DFT results

Calculations on the (010) ordered W<sub>0.5</sub>Mo<sub>0.5</sub>S<sub>2</sub> surface (Amm2) (terminated by 2 S, with WMo beneath) with r²SCAN+rVV10 yield a cleavage energy of 22.4 meV/Å² and a tensile surface stress averaged over directions of 0.0 N/m.